DFT results

[DFT (r2SCAN)] NiAs-type CuSn: magnetic moment per formula unit = 0.00 μB
[DFT (r2SCAN)] ZrCoCd (space group Cmcm): magnetic moment per formula unit = 0.00 μB